Simulation summary

phonons alone in r2SCAN, at 300 K run on L12 YPd3 (Pm-3m) finished: mean free path of electrons at 300 K = 26.4 nm